Calculations on Li2FeSiO4 [Pnma] with r2SCAN+U yield a mean Bader basin volume (Li) of 3.0 Å³, a mean Bader basin volume (Fe) of 11.8 Å³, a mean Bader basin volume (Si) of 2.8 Å³ and a mean Bader basin volume (O) of 15.8 Å³.
Calculations on KMnP [P4/nmm] (at 600 K) with DFT-r2SCAN yield a lattice thermal conductivity of 3.7 W/(m K), an isotopically pure lattice thermal conductivity of 3.7 W/(m K), a lattice thermal conductivity in 100 nm grains of 2.8 W/(m K), a lattice thermal diffusivity of 2.0 mm²/s, an isochoric heat capacity of 1.79 MJ/(m³ K) and a heat capacity weighted anharmonic linewidth percent of frequency of 3.2.
Calculations on TaNb2AuC2S [P3m1] with DFT-r2SCAN yield a bulk modulus of 175 GPa.
Calculations on TiTa [P2$_1$/m] with DFT-r2SCAN yield a plasma frequency of 3.00 eV, a rms Fermi velocity of 2.41 ×10⁵ m/s, a resistivity times mean free path of 14.7 ×10⁻¹⁶ Ω m², a lowest plasma frequency of 2.68 eV, a highest plasma frequency of 3.50 eV and a resistivity times mean free path along best axis of 11.8 ×10⁻¹⁶ Ω m².
With r2SCAN + spin-orbit coupling, we obtain for ScZrFeCo [P4mm] an orbital moments (spins along c, Zr) of -0.003 μB, an orbital moments (spins along c, Co) of 0.043 μB, an orbital moments (spins along a, Zr) of -0.002 μB and an orbital moments (spins along a, Co) of 0.043 μB.
Calculations on the Ba$_2$Al$_8$S$_{13}$(111) surface [Pm] with DFT-r2SCAN yield a surface energy of 0.53 J/m2.
With DFT-r2SCAN, we obtain for Li$_2$Ca$_2$Si$_5$O$_{13}$ [P$\bar{1}$] an electronic permittivity of 2.58, an ionic permittivity of 4.55, a refractive index of 1.60, a birefringence of 0.013, a reflectance below the gap of 0.054 and an electronic polarisability of 22.0 Å³ per formula unit.
With DFT-r2SCAN, we obtain for YTi$_2$Ga$_4$ [I4/mmm] an interband ε2 (0.5 eV) of 56, an interband ε2 (0.75 eV) of 42, an interband ε2 (1 eV) of 29, an interband ε2 (1.25 eV) of 21, an interband ε2 (1.5 eV) of 18 and an interband ε2 (2 eV) of 21.
With DFT-r2SCAN, we obtain for Sr2PdPt3Al4 [P-4m2] a superconducting temperature at other mu star (0.10) of 0.63 K and a superconducting temperature at other mu star (0.16) of 0.13 K.
Calculations on GeB$_{31}$CN$_{31}$ [R3m] with DFT-r2SCAN yield a volume of 6.1 Å³/atom.
When LaSb (NaCl type, Fm-3m) is measured, the band gap is 0 eV (a metal, no gap). Calculations on LaSb [P4/mmm] with DFT-HSE06 yield a computed band gap with spin-orbit coupling of 0.00 eV.
With the study of a defect in HSE06 (with r2SCAN+rVV10's lattice and size correction), we obtain for $\mathrm{As_{Se}}$ in SiSe$_2$ [I$\bar{4}$2d] a defect's donor level by HSE06, below the conduction-band bottom of 3.01 eV, a defect's acceptor level by HSE06, above the valence-band top of 1.67 eV and a defect's deepest level by HSE06, from the nearer band edge of 1.67 eV.
Calculations on Y$_4$CuGa [C2/c] with DFT-r2SCAN yield a quadrupole coupling size (Ga) of 27.6 MHz and a highest NQR line (Ga) of 13.8 MHz.
With DFT-HSE06, we obtain for C$_{18}$H$_{22}$CuN$_4$O$_6$ [P$\bar{1}$] a computed least direct gap of 4.04 eV.
Calculations on YRhGa5 [P4/mmm] with DFT-r2SCAN yield an electrons per atom (filled shells, Ga 4p) of 1.9 and a band centre from the Fermi level (filled shells, Ga 4p) of -3.64 eV.
Calculations on Sc$_3$Bi$_2$N$_2$ [R$\bar{3}$m] with DFT-r2SCAN yield a volume of 18.9 Å³/atom.
With DFT-r2SCAN, we obtain for MgZnS$_2$ [Pmn2$_1$] (temp. 600 K) a frequency below which heat is carried in 100 nm grains (50%) of 72 cm-1 and a frequency below which heat is carried in 100 nm grains (90%) of 149 cm-1.
Calculations on La$_3$PdGe$_2$ [Pnma] with DFT-r2SCAN yield a volume of 27.5 Å³/atom.
Calculations on $\mathrm{H_{i}}$ in γ-Ca$_3$(PO$_4$)$_2$ (growth conditions most conducive to defect formation) with r2SCAN with HSE06 band edges yield a formation energy with Fermi level in mid gap of 1.92 eV.
With HSE06+D3, we obtain for Ge$_5$Se$_4$S [Cmcm] a volume of 24.8 Å³/atom.
With rVV10, we obtain for CoPtSe$_4$ [P2/m] (under uniaxial strain of -3% in the [010] direction) a lowest optical phonon at the zone centre (negative if imaginary) of 107.8 cm⁻¹.
Calculations on PtIn$_5$ [I4/mcm] with DFT-r2SCAN yield a resistivity times mean free path along worst axis of 41.0 ×10⁻¹⁶ Ω m².
Calculations on the Ni$_2$Cu$_7$(10$\bar{1}$0) surface [P$\bar{3}$1m] (d$_{slab}$ = 3.7 Å) with DFT-PBEsol yield a surface energy of 2.20 J/m2.
Calculations on Ba2Sr5Ca5 [C2/m] with DFT-r2SCAN yield a bulk modulus of 13 GPa.
With SG4, we obtain for cubic perovskite SrSiO$_3$ (under 10 GPa) (remark: without LO-TO splitting) a top optical phonon of 683 cm-1.
With r2SCAN+rVV10 and r2SCAN, we obtain for Pd$_3$P$_2$Se$_6$S$_2$ [P$\bar{3}$m1] a mean longitudinal polar phonon of 36 meV.
With DFT-HSE06, we obtain for NaSnBrF$_2$ [P2$_1$/m] a computed band gap of 4.14 eV.
With DFT-r2SCAN, we obtain for CaBi$_3$Fe$_3$TiO$_{12}$ [R3] an energy of formation of -1.93 eV/atom.
Calculations on $\mathrm{F_{O}}$ in BaTa$_2$O$_6$ [P$\bar{3}$1m] with r2SCAN with HSE06 band edges yield a zero phonon line (hole capture at charge 0) of 4.71 eV, a relaxation energy (hole capture at charge 0) of 1.57 eV, a mean phonon energy (hole capture at charge 0) of 56 meV, a classical barrier to nonradiative capture (hole capture at charge 0) of 1.57 eV, an emission peak if radiative (hole capture at charge 0) of 3.14 eV and an emission width at 300 K (hole capture at charge 0) of 0.78 eV.
Calculations on Ag$_4$Sn [I4/m] with DFT-r2SCAN yield a bulk modulus of 92 GPa.
Calculations on Nb$_5$ZnSn$_3$ [P6$_3$/mcm] with DFT-r2SCAN yield a nearest neighbours (Nb–Zn) of 2.64 Å, a nearest neighbours (Nb–Nb) of 2.79 Å and a nearest neighbours (Nb–Sn) of 2.85 Å.
Calculations on the TiVP(001) surface [Pnma] with DFT-r2SCAN yield a work function of 4.12 eV.